Task: estimate the r2SCAN result for Ca2Cu2Zn (space group C2/c).
Answer: energy above the convex hull 8 meV per atom, cohesive energy Ec 2.86 eV per atom, total DOS at the Fermi energy 0.46 per eV per atom, bare Sommerfeld coefficient 5.45 mJ/(mol K²) and theoretical density 4.39 g/cc

Q: What does r2SCAN give for intermetallic LaY₂Ir (space group Pnma)?
A: The energy above the convex hull is 13 meV per atom, the cohesive energy Ec is 5.40 eV per atom, the total DOS at the Fermi energy is 0.81 per eV per atom, the bare Sommerfeld coefficient is 7.68 mJ/(mol K²), the theoretical density is 7.35 g/cc and the E_form (SOC) is -0.565 eV per atom.

Task: estimate the r2SCAN result for intermetallic Sc₂Au₂In (space group P4/mbm).
Answer: energy above the convex hull 0.0 meV per atom, cohesive energy Ec 4.28 eV per atom, total DOS at the Fermi energy 0.46 per eV per atom, bare Sommerfeld coefficient 5.35 mJ/(mol K²), theoretical density 9.83 g/cc and E_form (SOC) -0.853 eV per atom

Task: estimate the r2SCAN result for RbCrO3Cl (space group P21/c).
Answer: constant-volume heat capacity at 50 K 52.8 J/(mol K), constant-volume heat capacity at 100 K 79.2 J/(mol K), constant-volume heat capacity at 200 K 105.0 J/(mol K), constant-volume heat capacity at 298 K 118.2 J/(mol K), constant-volume heat capacity at 600 K 137.4 J/(mol K) and constant-volume heat capacity at 1000 K 144.6 J/(mol K)

Task: estimate the r²SCAN+rVV10 result for ordered Mg₀.₅Cd₀.₅Se (space group Pmc2₁).
Answer: entropy of lattice vibrations at 50 K 13.0 J/(mol K), entropy of lattice vibrations at 100 K 30.6 J/(mol K), entropy of lattice vibrations at 200 K 57.4 J/(mol K), entropy of lattice vibrations at 298 K 75.6 J/(mol K), entropy of lattice vibrations at 600 K 109.4 J/(mol K) and entropy of lattice vibrations at 1000 K 134.6 J/(mol K)

Task: estimate the r2SCAN result for intermetallic CaCu₂ (space group P6/mmm).
Answer: energy above the convex hull 41 meV per atom, cohesive energy Ec 3.36 eV per atom, total DOS at the Fermi energy 0.39 per eV per atom, bare Sommerfeld coefficient 2.76 mJ/(mol K²) and theoretical density 4.79 g/cc

Task: estimate the r2SCAN result for intermetallic CaLa₁₄Mg (space group P4/mmm).
Answer: energy above the convex hull 17 meV per atom, cohesive energy Ec 3.68 eV per atom, total DOS at the Fermi energy 0.85 per eV per atom, bare Sommerfeld coefficient 32.0 mJ/(mol K²) and theoretical density 5.51 g/cc

Q: What does r²SCAN+U give for Ba3Fe3TaSi2O14 (space group P321)?
A: The entropy of lattice vibrations at 50 K is 48 J/(mol K), the entropy of lattice vibrations at 100 K is 150 J/(mol K), the entropy of lattice vibrations at 200 K is 340 J/(mol K), the entropy of lattice vibrations at 298 K is 494 J/(mol K), the entropy of lattice vibrations at 600 K is 833 J/(mol K) and the entropy of lattice vibrations at 1000 K is 1109 J/(mol K).